r²SCAN+rVV10 gives Al3As2P (Imm2) a unit cell volume (Z = 2) of 263.1 Å³ and a volume per atom of 21.93 Å³.
r²SCAN+D4 gives beryllonite (sodium beryllium phosphate) (P2_1/c) a unit cell volume of 884.5 Å³ and a number of formula units Z of 12.
PET-MAD-S 1.6 (machine-learned potential) gives SnZn7S7Se (P3m1) a unit cell volume (16 atoms) of 337.8 Å³.
HISS predicts that ZrTiSi4 (C2/m) has a unit cell volume (12 atoms) of 179.6 Å³.
PET-MAD-S 1.6 (machine-learned potential) predicts that Ge4SiSn3 (P3m1) has a unit cell volume of 216.6 Å³, a number of formula units Z of 1 and a volume per atom of 27.07 Å³.
PBEsol predicts that AsGaHNa (P6_3mc) has a unit cell volume of 146.1 Å³ and a number of formula units Z of 2.
r²SCAN gives Ge10Sc11 (I4/mmm) a unit cell volume (Z = 4) of 1617 Å³.
r²SCAN+rVV10 gives I8Na6Sn (Fm-3m) a unit cell volume of 2084 Å³ and a number of atoms in the cell of 60.
r²SCAN predicts that CuEr2Ge4O12 (P-1) has a unit cell volume (19 atoms) of 247.6 Å³.
r²SCAN predicts that Na2Se5 (C2/m) has a unit cell volume (14 atoms) of 353.2 Å³ and a volume per atom of 25.23 Å³.
PBEsol predicts that Ga3N4Y (P3m1) has a unit cell volume of 102.9 Å³ and a number of formula units Z of 1.
BEEF-vdW predicts that Sc6SnGeN (F-43m) has a unit cell volume of 699.6 Å³ and a number of formula units Z of 4.